Within r2SCAN with HSE06 band edges, a C substitutional on O (C_O) in NdOCl (P4/nmm, no. 129) (defect formation energy minimized over growth conditions) (remark: further charges may be stable) is found to have a defect formation energy at the valence band maximum (q = -2) of 11.08 eV.

Within r2SCAN, V2WB6 (P6/mmm) is found to have a free-carrier plasma energy without interband screening of 6.43 eV, an unscreened plasma energy (minimum over polarisation directions) of 5.99 eV, a localized surface plasmon resonance quality factor −ε1/ε2 at 633 nm of 0.81, a solar absorptivity of the opaque material of 30 %, a luminous transmittance T_lum for a 10 nm thin film of 26 % and a spectral width of the indefinite-permittivity range of 0.00 eV.

Within r2SCAN+rVV10, LaMgTe2 (Amm2, no. 38) is found to have an elastic stiffness C44 of 22.5 GPa, an elastic stiffness C55 of 26.3 GPa and an elastic stiffness C66 of 46.3 GPa.

Within HSE06, ZrAgCuSn (F-43m, no. 216) is found to have a theoretical band gap Eg of 0.00 eV.